First-principles data

Calculations on HfAl7 (space group Fm-3m) with OFR2 yield a unit cell volume of 528.6 Å³ and a number of atoms in the cell of 32.
With rSCAN, we obtain for HfGeO4 (space group Cmmm) a unit cell volume of 130.8 Å³ and a number of atoms in the cell of 12.
With hybrid DFT (HSE06), we obtain for Pb2SnSe3 (space group C2/m) a volume of the conventional unit cell (24 atoms) of 687.6 Å³.
Calculations on half-Heusler MgPtSb (space group F-43m) with DFT-PBEsol yield a unit-cell volume (12 atoms) of 247.3 Å³.
Calculations on ordered Y2CoIn0.5Ga1.5 (space group Cm) with PET-OMat-S (machine-learned potential) yield a unit cell volume (20 atoms) of 426.4 Å³.
Calculations on Zr2TiMo3N6 (space group P312) with r2SCAN+SOC yield a cell volume (Z = 1) of 127.9 Å³.
Calculations on CaGaGeH (space group P3m1) with DFT-PBE yield a volume of the unit cell (Z = 1) of 72.24 Å³.
With hybrid DFT (HSE06), we obtain for Pb3HgSeTe3 (space group Amm2) a cell volume (Z = 2) of 540.0 Å³.
With DFT (r2SCAN), we obtain for Y3Mg3RhCu2 (space group P-62m) a cell volume of 191.2 Å³ and a number of atoms in the cell of 9.
Calculations on Pb6S5Se (space group C2/m) with PET-OMat-S (machine-learned potential) yield a unit cell volume of 661.3 Å³, a number of atoms in the cell of 24 and a volume per atom of 27.56 Å³.
With r2SCAN+D3(BJ)-ATM, we obtain for Sc3TiSn2N2 (space group P3m1) a volume of the unit cell of 128.4 Å³ and a number of atoms in the cell of 8.
With EAM (force field), we obtain for AuNi3 (space group Pm-3m) a volume of the unit cell of 49.50 Å³, a number of atoms in the cell of 4 and a volume per atom of 12.37 Å³.
With r2SCAN+rVV10, we obtain for Na2SrSnSe4 (space group Fmm2) a volume of the conventional unit cell of 832.0 Å³ and a number of atoms in the cell of 32.
Calculations on Pb3PdO4 (space group P4mm) with HSE06+D3 yield a unit cell volume (8 atoms) of 143.4 Å³ and a volume per atom of 17.93 Å³.
Calculations on ScPb2TaO6 (space group Amm2) with r2SCAN+rVV10 yield a cell volume V (20 atoms) of 272.6 Å³.
Calculations on Ga2AsN (space group P-4m2) with DFT-PBEsol yield a conventional cell volume (4 atoms) of 65.62 Å³.
With BEEF-vdW, we obtain for α-InCl a unit cell volume of 2165 Å³ and a number of atoms in the cell of 64.
Calculations on YSc2InN4 (space group I4/mmm) with DFT (LDA) yield a unit cell volume (16 atoms) of 193.8 Å³.
With r2SCAN+rVV10, we obtain for Cs3AcPu2S6 (space group C2/m) a volume of the unit cell (Z = 2) of 759.8 Å³.
Calculations on PtHg2 (space group P4/mmm) with r2SCANh yield a unit cell volume (Z = 1) of 66.42 Å³.
With DFT (r2SCAN), we obtain for Mn2Sn (space group P63/mmc) a volume of the conventional unit cell of 106.5 Å³ and a number of atoms in the cell of 6.
Calculations on HfNb7N8 (space group P2/m) with DFT (LDA) yield a cell volume V (16 atoms) of 168.2 Å³.
With r2SCAN+rVV10, we obtain for inverse Heusler Mn2RuSn (space group F-43m) a conventional cell volume (16 atoms) of 248.8 Å³.
Calculations on Gd3In3Si (space group Imm2) with DFT-PBEsol yield a conventional cell volume (Z = 2) of 353.6 Å³ and a volume per atom of 25.25 Å³.